Calculated properties

Mg2CoCl6 (space group P-31m, trigonal) was studied in r²SCAN+U+rVV10, where its volume equals 21.7 Å³ per atom.

Within r²SCAN, ScHf2TaCo8 (space group R3m) is found to have a mean Bader basin volume (Sc) of 9.9 Å³, a mean Bader basin volume (Hf) of 13.5 Å³, a mean Bader basin volume (Ta) of 15.9 Å³ and a mean Bader basin volume (Co) of 13.5 Å³.

SrCa3O4 (space group Pm-3m) (+3% biaxial strain in the (001) plane, other dimensions held) was studied in r²SCAN, where its lowest optical phonon at the zone centre (negative if imaginary) equals 128.7 cm⁻¹, its mean electronic relative permittivity equals 3.508, its long-wavelength refractive index (mean over directions) equals 1.873 and its birefringence (extraordinary less ordinary index) equals 0.005.

P on S's site in Au3SbS3 (space group R3c) (in the growth that favours it most) was studied in r²SCAN with HSE06 band edges, where its formation energy with Fermi level at valence band top (charge +1) equals 0.60 eV, its formation energy with Fermi level at valence band top (charge 0) equals 1.04 eV, its formation energy with Fermi level at valence band top (charge -1) equals 2.06 eV and its formation energy with Fermi level at valence band top (charge -3) equals 6.68 eV.

Ba2P7Br (space group P21/m, monoclinic) was studied in r²SCAN+rVV10, where its mean Bader basin volume (Ba) equals 27.2 Å³, its mean Bader basin volume (P) equals 23.7 Å³ and its mean Bader basin volume (Br) equals 36.0 Å³.

Within r²SCAN+rVV10, the (111) surface of BaSrAuAs (space group F-43m) (ending in half a plane of Au over Sr, from the bulk band edges) is found to have a surface ionization energy of 3.41 eV.

Mg2PtSi (space group P63/mmc) was studied in r²SCAN, where its field gradient Vzz (Mg) equals -0.02 ×10²¹ V/m², its field gradient Vzz (Si) equals 6.28 ×10²¹ V/m² and its field gradient's asymmetry (Si) equals 0.00.

Li2MoTe3 (space group Cm) was studied in r²SCAN, where its density equals 5.68 g/cm³, its energy above competing phases equals 179 meV/atom, its cohesive energy equals 3.17 eV/atom and its states at Fermi level equals 0.22 per eV per atom.

BaAu3Sn (space group I4mm, tetragonal) was studied in r²SCAN, where its density equals 11 g/cm³.

Within r²SCAN + spin-orbit coupling, PtN2 (space group Pa-3) is found to have a undoped Seebeck coefficient (900 K) of 381 μV/K.

Cs2SnS3 (space group C2/m, monoclinic) (at 300 K) was studied in r²SCAN+rVV10, where its lattice thermal conductivity equals 0.50 W/(m K), its isotopically pure lattice thermal conductivity equals 0.51 W/(m K), its lattice thermal conductivity in 100 nm grains equals 0.46 W/(m K), its lattice thermal diffusivity equals 0.46 mm²/s, its isochoric heat capacity equals 1.09 MJ/(m³ K) and its heat capacity weighted anharmonic linewidth percent of frequency equals 7.1.

Within r²SCAN+U, BaCo2Si2O7 (space group C2/c, monoclinic) is found to have an electrons per atom (filled shells, O 2p) of 5.2 and a band centre from the valence band top (filled shells, O 2p) of -3.47 eV.

Zr4Al11Ge (space group Pmmm) was studied in r²SCAN, where its elastic constant (C11) equals 214 GPa, its elastic constant (C12) equals 67.7 GPa, its elastic constant (C13) equals 58.6 GPa, its elastic constant (C22) equals 211 GPa, its elastic constant (C23) equals 51.7 GPa and its elastic constant (C33) equals 211 GPa.

A (10-11)-oriented film of Fe3SnGe (about 8 Å thick (on the ordered crystal's own axes), with Os for the outermost Fe) was studied in PBEsol, where its mean distance to the nearest neighbour equals 2.490 Å, its height between the outermost atoms equals 7.658 Å and its distance from a replaced site to the nearest atom of the rest of the film equals 2.445 Å.

Within r²SCAN+rVV10, Bi4MgS7 (space group Cm, monoclinic) is found to have a nearest neighbours (Mg–S) of 2.51 Å and a nearest neighbours (Bi–S) of 2.63 Å.

LiAgB2Te4 (space group I-4, tetragonal) was studied in PBEsol, where its static dielectric constant equals 10.7.